Computed values

| compound | space group | system | theory | remark | result | measured |
|---|---|---|---|---|---|---|
| Ag2NOF7 | No. 5 | - | r2SCAN+rVV10 | - | volume 15.4 Å³/atom | - |
| V2CdCl6 | C2/m | - | r2SCAN+D3(BJ) | not the ground state | volume 22.7 Å³/atom | - |
| Sr2PdPtBi4 | Amm2 | - | r2SCAN+rVV10 | - | width of hyperbolic range 0.00 eV; mean interband ε2 from 800 to 2500 nm 31 | - |
| MgCu2GeSe4 | No. 121 | -3% strain applied along the [001] axis | PET-OMat-S (machine-learned potential) | - | lowest optical phonon at the zone centre (negative if imaginary) 56.63 cm⁻¹ | - |
| Sr4NiZn3 | No. 25 | - | r2SCAN | - | shear modulus 12.1 GPa; Young's modulus 31.4 GPa; Poisson ratio 0.30; density 4.20 g/cm³; hydrostatic bulk modulus 25.7 GPa; universal anisotropy index 2.0 | - |
| Mn2Co3Ga | No. 164 | - | r2SCAN | - | elastic constant (C11) 347 GPa; elastic constant (C12) 107 GPa; elastic constant (C13) 76.4 GPa; elastic constant (C33) 375 GPa; elastic constant (C44) 95.0 GPa; elastic constant (C14) 41.0 GPa | - |
| Ba2BiSbS5 | No. 36 | p-type conduction | r2SCAN+SOC | The undoped crystal's own electrons and holes change the coefficient by 10 μV/K or more up to 10²⁰ per cm³ at 300 K, up to 10²⁰ at 600 K and up to 10²⁰ at 900 K, and the second set's often at heavier doping and lower temperature too. Those values hang on the gap, and on giving electrons and holes the same relaxation time. r2SCAN can close a real gap. HSE06 gives these bands a gap of 0.22 eV | Seebeck coefficient at 900 K (doping 1e+18 per cm³) 27 μV/K; Seebeck coefficient at 900 K (doping 1e+19 per cm³) 34 μV/K; Seebeck coefficient at 900 K (doping 1e+20 per cm³) 82 μV/K | - |
| defect chalcopyrite ZnGa2Se4 | I-4 | - | r2SCAN | - | calculated band gap 2.04 eV | band gap = 2.2 eV (defect chalcopyrite, 298 K, approximate) |